Computed values

compound  space group  method  Fröhlich α for holes  Fröhlich α for electrons
trigonal CaCu<sub>2</sub>S<sub>2</sub>  #164  r2SCAN meta-GGA  0.89  0.51
delafossite copper gallium oxide  -  r2SCAN meta-GGA  1.7  0.75